{"compound": "orthorhombic Br1 Cl1 F2 Pd1 Rb2", "space_group": "Amm2, #38", "method": "HSE", "mean nearest-neighbour (NN) separation for chlorine [angstrom]": 2.317}